First-principles data

- Mg3NiPt2 in Cmmm, #65: r²SCAN plasma frequency ωp 6.20 eV, Fermi velocity vF (rms) 9.85 ×10⁵ m/s, ρ0λ product 13.0 ×10⁻¹⁶ Ω m², minimum unscreened plasma frequency 5.64 eV, highest plasma frequency ωp in any direction 7.01 eV, product of bulk resistivity and mean free path (ρ0λ) along the optimal axis 10.0 ×10⁻¹⁶ Ω m²
- CGeMn3 in I4/mcm, #140: GGA-PBEsol (remark: doubtful) N(E) within ~0.4 eV of EF 0.652 states/eV per atom, degree of spin polarisation around EF -1.06 %, largest local spin magnetic moment μ_spin 1.727 μ_B
- amorphous Si92B8 oxynitride with 92% N: r²SCAN+rVV10 (remark: a learned potential made the glass) phonon heat capacity Cv(500 K) in the harmonic approximation 0.970 J/(g K), phonon heat capacity Cv(600 K) in the harmonic approximation 1.05 J/(g K)
- La2N2Pt in I4/mmm, #139: MACE-MPA-0 (machine-learned potential) lowest zone-center optical phonon frequency (negative if imaginary) 71.69 cm⁻¹
- AgCuIn2Se4 in I-4, #82: r²SCAN V/N 26.2 Å3/atom
- cubic Laves phase Cu2Mg: r²SCAN CIELAB lightness 90, color coordinate a* -2, CIELAB b* 10, C* value in CIELAB color space 10
- MoSnTe4 in Cm, #8: rev-vdW-DF2 N(E) within ~0.2 eV of EF 0.571 states/eV per atom
- Cu3O6V in Cmc21, #36: r²SCAN cv at 298 K 0.554 J/(g K)
- Ba5GaRh2O11 in Pnma: HSE calculated minimum vertical gap between the valence and conduction bands 1.20 eV
- copper(III) fluoride in P6322, #182, -2% (10-10) biaxial strain: r²SCAN V/N 10.4 Å3/atom
- ScZrFeCo in F-43m: r²SCAN net magnetic moment μ 0.00 μ_B/atom
- B2Li2Se5 in C2/c, #15, mobile electrons: HSE06 + SOC thermoelectric power at 300 K and a carrier density of 1e+18 cm⁻³ -478 μV K⁻¹, thermoelectric power at 300 K and a carrier density of 1e+19 cm⁻³ -282 μV K⁻¹, thermoelectric power at 300 K and a carrier density of 1e+20 cm⁻³ -108 μV K⁻¹
- Pd2SbSnSr in P4/nmm, #129: r²SCAN small-sphere absorption in water over the 400–700 nm range 35 μm²/μm³, small-sphere absorption in water over the 700–1350 nm range 5.9 μm²/μm³
- HoAsO4 in I41/amd, interstitial As, in the growth that favours it most: r²SCAN with HSE06 band edges formation energy E_f of the defect with charge +5 for a Fermi level at the top of the valence band -5.48 eV, formation energy E_f of the defect with charge +4 for a Fermi level at the top of the valence band -4.16 eV, formation energy E_f of the defect with charge +3 for a Fermi level at the top of the valence band -3.52 eV, formation energy E_f of the defect with charge +2 for a Fermi level at the top of the valence band -1.14 eV, formation energy E_f of the defect with charge +1 for a Fermi level at the top of the valence band 1.02 eV, formation energy E_f of the defect with charge 0 for a Fermi level at the top of the valence band 5.16 eV
- Al5BaMg7 in Imm2, #44: r²SCAN plasma frequency ωp 4.85 eV, Fermi velocity vF (rms) 6.90 ×10⁵ m/s, ρ0λ product 15.4 ×10⁻¹⁶ Ω m², minimum unscreened plasma frequency 3.90 eV, highest plasma frequency ωp in any direction 5.83 eV, product of bulk resistivity and mean free path (ρ0λ) along the optimal axis 11.6 ×10⁻¹⁶ Ω m²
- glassy S0.5Si0.33Ge0.17: r²SCAN+rVV10 (remark: a learned potential made the glass; its conductivities tend to be high) Cahill-Pohl minimum thermal conductivity at 300 K 0.47 W/mK, Cahill-Pohl minimum thermal conductivity at high temperature 0.49 W/mK, vL 3.54 km s⁻¹, transverse elastic wave velocity 2.07 km s⁻¹
- Ga2Ni3Sc in P63/mmc, #194: r²SCAN high-energy cut-off of the phonon spectrum 34 meV
- CaNiSi in C2/m, #12: r²SCAN small-sphere absorption in water over the 400–700 nm range 25 μm²/μm³, small-sphere absorption in water over the 700–1350 nm range 6.7 μm²/μm³
- Au2Ba3Zn in Pnma, #62: r²SCAN plasma frequency ωp 1.88 eV, Fermi velocity vF (rms) 2.72 ×10⁵ m/s, ρ0λ product 41.8 ×10⁻¹⁶ Ω m², minimum unscreened plasma frequency 1.42 eV, highest plasma frequency ωp in any direction 2.50 eV, product of bulk resistivity and mean free path (ρ0λ) along the optimal axis 27.4 ×10⁻¹⁶ Ω m²
- GeTe2 in I-42d: MACE-MPA-0 (machine-learned potential) (remark: doubtful: it relaxed to a cell whose proportions differ from the given one's by over 8%) compression modulus 15 GPa
- BaI6K2Sn in R3, #146, ε_[11-20] = -0.8%, uniaxial: r²SCAN V/N 49.1 Å3/atom
- Ba2NiO6Rh in Fm-3m, #225: HSE calculated energy band gap 1.24 eV
- Ra2ScWO6 in R-3m: r²SCAN+U electron DOS effective mass 1.6 mₑ, NC (300 K) 4.9e+19 cm⁻³, spacing of the two lowest conduction bands in the spin channel of the CBM 0.00 eV, effective mass of a hole (m*h) 2.9 mₑ, m*_DOS,h 5.7 mₑ, Nv at 300 K 3.4e+20 cm⁻³
- Co16Ge8MoTi7 in Fm-3m, #225: r²SCAN mass per unit volume 8.26 g/cm3, energy relative to competing phases 13 meV per atom, cohesive energy Ec 4.97 eV atom⁻¹, total DOS at the Fermi energy 0.19 per eV per atom